Simulation summary

Tc<sub>2</sub>VO<sub>8</sub> in C2/m | r2SCAN+rVV10 | cell volume V 319.2 Å³ | number of formula units Z 2
InBa<sub>2</sub>S<sub>3</sub>Cl in Cmc2<sub>1</sub> | r2SCAN | cell volume V (Z = 4) 883.1 Å³
BiRaO<sub>3</sub> in Fm-3m | r2SCAN | cell volume V 685.2 Å³ | number of formula units Z 8
tantalum dioxide in P2<sub>1</sub>/c | SevenNet-0 (machine-learned potential) | cell volume V 142.9 Å³ | number of atoms in the cell 12
Al<sub>3</sub>InAsSb<sub>3</sub> in Pmm2 | PET-MAD-S 1.6 (machine-learned potential) | cell volume V (8 atoms) 232.0 Å³
Ga<sub>4</sub>InP<sub>5</sub> in Imm2 | GAM | cell volume V 438.2 Å³ | number of atoms in the cell 20
In2GeTe in I-42d | r2SCAN+rVV10 | cell volume V 516.0 Å³ | number of atoms in the cell 16
Zn<sub>2</sub>CaP<sub>2</sub> in P-3m1 | LDA | cell volume V (Z = 1) 89.85 Å³